- C<sub>17</sub>H<sub>17</sub>N<sub>3</sub>O<sub>3</sub> (P-1, No. 2): r2SCAN+rVV10 volume 9 Å³ per atom
- In<sub>2</sub>Al<sub>4</sub>N<sub>3</sub>P<sub>3</sub> (P1, No. 1), Zn dopant on an In site (ZnIn) (site 1 of 2), 1 in 4: PET-OMAD-S (machine-learned potential) substitution energy -1.3 eV
- Mg<sub>3</sub>CuZn<sub>2</sub>CdSi<sub>2</sub> (Amm2, No. 38): r2SCAN density 4.689 g/cm³, mean distance to the nearest neighbour 2.599 Å, lattice constant a 4.064 Å, lattice constant b 11.18 Å, lattice constant c 6.792 Å, mean distance from the Mg site to its 15 nearest neighbours 3.104 Å
- BaSn2P2 (P42mc): r2SCAN+rVV10 shifted to the HSE06 gap refractive index at 589 nm (across c) 4.27, refractive index at 589 nm (along c) 3.89
- ZnIn<sub>2</sub> (Fm-3m, No. 225): r2SCAN+SOC (remark: doubtful) density of states within about 0.4 eV of the Fermi level 0.294 states/eV per atom
- Ba<sub>3</sub>ScSn<sub>2</sub>O<sub>9</sub> (P-3m1, No. 164): r2SCAN states at the Fermi level 0.41 per eV per atom
- Nb4Ir3Pt (P2/m), at 5 GPa: PBEsol volume 15 Å³ per atom
- CsLa(SO<sub>4</sub>)<sub>2</sub> (P2<sub>1</sub>/c, No. 14): HSE06 calculated band gap 7.6 eV
- ordered Ba<sub>1.5</sub>Ca<sub>0.5</sub>Si (Ibam, No. 72): r2SCAN energy above hull 44 meV/atom, cohesive energy 3.37 eV/atom, density 3.75 g/cm³
- I4/mcm V<sub>5</sub>Si<sub>3</sub>(110)/P-4m2 AlInP<sub>2</sub>(100) [zincblende (110)] junction: r2SCAN+rVV10 (remark: this method failed a lab check: work of separation) work of separation 2.71 J/m²
- BaIn<sub>2</sub>O<sub>4</sub> (P2<sub>1</sub>/m, No. 11), In-on-Ba antisite defect (InBa): HSE06 (remark: further charges may be stable) transition level above valence band (+1/-1) 2.61 eV, transition level below conduction band (+1/-1) 1.09 eV
- PmBi<sub>2</sub>PuO<sub>8</sub> (C2/m, No. 12): r2SCAN electron mass (at 8° from the normal to the bc plane) 21 m_e, electron mass (along b) 28 m_e, electron mass (at 8° from c) 36 m_e
- MnRuRhSn (F-43m, No. 216): r2SCAN + SOC orbital moments (spins along [1 −1 1], Ru) -0.019 μB, orbital moments (spins along [110], Ru) -0.006 μB
- C<sub>12</sub>H<sub>16</sub>B<sub>2</sub>CaO<sub>6</sub> (P-1, No. 2): r2SCAN+rVV10 mean Bader basin volume (Ca) 11.7 Å³, mean Bader basin volume (H) 5.1 Å³, mean Bader basin volume (B) 1.5 Å³, mean Bader basin volume (C) 11.9 Å³, mean Bader basin volume (O) 15.4 Å³
- Li<sub>3</sub>ErSc<sub>2</sub>Se<sub>6</sub> (C2/m, No. 12): HSE06 (remark: 4f levels left out) calculated band gap 2.2 eV
- SrRhGa4 (Cmcm): r2SCAN volume 19 Å³ per atom
- SrIn<sub>2</sub>P<sub>2</sub> (R-3m, No. 166): r2SCAN + SOC (remark: The undoped crystal's own electrons and holes change the coefficient by 10 μV/K or more up to 10¹⁸ per cm³ at 900 K, and the second set's often at heavier doping and lower temperature too. Those values hang on the gap, and on giving electrons and holes the same relaxation time. r2SCAN usually makes a gap too narrow. HSE06 gives these bands a gap of 0.95 eV) undoped conductivity over relaxation time (600 K) 0.0020 ×10¹⁸ per Ω m s, undoped conductivity over relaxation time (900 K) 0.042 ×10¹⁸ per Ω m s
- Ca2MnAlS5 (Cmc21): r2SCAN shear modulus 26.4 GPa, Young's modulus 67.6 GPa, Poisson ratio 0.28, density 2.86 g/cm³, hydrostatic bulk modulus 50.4 GPa, universal anisotropy index 0.84
- HoNiSb<sub>2</sub> (P4/nmm, No. 129): r2SCAN mean Bader charge (Ho) 1.60 e, mean Bader charge (Ni) -0.40 e, mean Bader charge (Sb) -0.60 e
- LiIrTl<sub>2</sub>H<sub>6</sub> (P-3m1, No. 164): r2SCAN shifted to the HSE06 gap refractive index at long wavelengths 2.36, electronic permittivity 5.57, refractive index at 589 nm 2.50, birefringence at long wavelengths 0.127, birefringence at 589 nm 0.144, onset of direct absorption at 1 per μm 3.22 eV
- Gd<sub>2</sub>CuO<sub>4</sub> (Cmce, No. 64): r2SCAN energy above hull 0.0 meV/atom, cohesive energy 6.21 eV/atom, density 8.14 g/cm³
- Zr<sub>4</sub>Al (I4/m, No. 87): r2SCAN volume 22 Å³ per atom
- delafossite CuInO2 (R-3m), In on Cu's site: DD-RSH-CAM (remark: further charges may be stable) transition level above valence band (+2/+1) 0.27 eV, transition level below conduction band (+2/+1) 2.22 eV, transition level above valence band (+1/0) 2.05 eV, transition level below conduction band (+1/0) 0.45 eV
- ordered ZnTe<sub>0.8</sub>Se<sub>0.2</sub> (11-20) (P3m1, No. 156), outermost layer Zn<sub>5</sub>Te<sub>4</sub>Se, subsurface Zn<sub>5</sub>Te<sub>4</sub>Se, from the bulk band edges: HSE06 surface electron affinity 4.0 eV
- LaZn<sub>2</sub>InAl (I-4m2, No. 119): r2SCAN unscreened plasma energy of free electrons 4.50 eV, least unscreened plasma energy over polarisations 3.34 eV, lowest plasmon 12.82 eV, sunlight absorbed by an opaque piece 41 %, daylight through a 10 nm film 18 %, width of hyperbolic range 0.00 eV
- La<sub>2</sub>MgRh<sub>3</sub>Si<sub>4</sub> (P-4m2, No. 115): r2SCAN mean Bader basin volume (La) 20.8 Å³, mean Bader basin volume (Mg) 5.8 Å³, mean Bader basin volume (Rh) 21.8 Å³, mean Bader basin volume (Si) 17.9 Å³
- LaMgPd (P-62m): PBEsol calculated band gap 0.0 eV
- La<sub>2</sub>Ga<sub>4</sub>Al<sub>3</sub> (Cmce, No. 64): r2SCAN elastic constant (C11) 141 GPa, elastic constant (C12) 42.0 GPa, elastic constant (C13) 35.0 GPa, elastic constant (C22) 138 GPa, elastic constant (C23) 36.8 GPa, elastic constant (C33) 153 GPa
- LaPd<sub>4</sub>Ga (Cmmm, No. 65): r2SCAN shear modulus 44.2 GPa, Young's modulus 119 GPa, Poisson ratio 0.35, density 9.67 g/cm³, hydrostatic bulk modulus 133 GPa, universal anisotropy index 0.62
- Y<sub>2</sub>MgZn<sub>2</sub> (P4/mbm, No. 127): r2SCAN field gradient Vzz (Y) -4.93 ×10²¹ V/m², field gradient's asymmetry (Y) 0.80, field gradient Vzz (Mg) 1.03 ×10²¹ V/m², field gradient's asymmetry (Mg) 0.00, quadrupole coupling size (Mg) 4.94 MHz, highest NQR line (Mg) 1.48 MHz
- Nb<sub>3</sub>Te<sub>0.25</sub>Bi<sub>0.75</sub> (Pm-3n, No. 223), random solid solution: r2SCAN volume 19 Å³ per atom
- zinc-blende AgI: r2SCAN powder d 4.79 pm/V, largest d with pump and harmonic polarised alike 6.54 pm/V, refractive index 2.171, Miller ratio 0.094 pm/V; vs observed: refractive index 2.22 (sphalerite, at 589 nm)